DFT results

SnGe5Pb2 in R3m by DFT-PBEsol -> formation energy 0.20 eV/atom
Y₂BiO₂ in I4/mmm, +2.4% biaxial strain in the (100) plane by SevenNet-l3i5 (machine-learned potential) -> lowest optical phonon at the zone centre (negative if imaginary) 51.91 cm⁻¹
Cu(O2)F in Pmn21 by DFT-r2SCAN -> bulk over shear modulus 3.03, longitudinal sound speed 5.39 km/s, transverse sound speed 2.58 km/s, mean sound speed 2.90 km/s, Debye temperature 397 K, minimum lattice thermal conductivity 1.2 W/(m K)
HgGeS in Pmmn by HSE06 with spin–orbit coupling -> undoped Seebeck coefficient with scattering by density of states (300 K) -16 μV/K, undoped Seebeck coefficient with scattering by density of states (600 K) -19 μV/K, undoped Seebeck coefficient with scattering by density of states (900 K) -12 μV/K
TaNi₅ in Cmmm, -0.75% biaxial strain in the (001) plane by PET-OMat-S (machine-learned potential) -> volume 11.7 Å³/atom
AgPbI3 in Cmc21 by r2SCAN+rVV10 -> theoretical least direct gap with spin-orbit coupling 1.81 eV
In₇N₃As₃Sb in Imm2, -1.6% uniaxial strain along [001] by DFT-PBEsol -> lowest optical phonon at the zone centre (negative if imaginary) 24.04 cm⁻¹
HoPtSb in F4̄3m by DFT-r2SCAN -> distance to the next valence band 0.00 eV
Mg₂STe in R3m, Vac_{S}⁰ center, 64-atom cell by PBEsol+D3(BJ) -> theoretical widest gap near the Fermi level 1.562 eV, theoretical gap between filled and empty levels 1.562 eV
ScCoPt₂ in P4/mmm by DFT-r2SCAN -> field gradient Vzz (Sc) -1.17 ×10²¹ V/m², field gradient's asymmetry (Sc) 0.80, quadrupole coupling size (Sc) 6.21 MHz, highest NQR line (Sc) 1.24 MHz, field gradient Vzz (Co) 2.17 ×10²¹ V/m², field gradient's asymmetry (Co) 0.03
Ba₃ZnW₂O₉ in C2 by r2SCAN+U -> Curie Weiss temperature 13 K
La2ScNiPt2C4 in Pmm2 by DFT-r2SCAN -> density 8.50 g/cm³, energy above competing phases 135 meV/atom, cohesive energy 6.37 eV/atom, states at Fermi level 0.39 per eV per atom
Bi₆AuO₁₂ in R3̄ by DFT-r2SCAN -> magnetic moment 0.05 μB/atom
RbKCu₄P₂ in I4̄m2 by r2SCAN+rVV10 -> volume 23.8 Å³/atom
Al5NAs2Sb2 in Cm, at 2 GPa by DFT-r2SCAN -> density of states within about 0.2 eV of the Fermi level 0.066 states/eV per atom
tavorite-type Li₂FeV(PO₄)₂F₂ by DFT-HSE06 -> sizes of the largest moments within atomic spheres (Fe) 4.11 μB, sizes of the largest moments within atomic spheres (V) 1.53 μB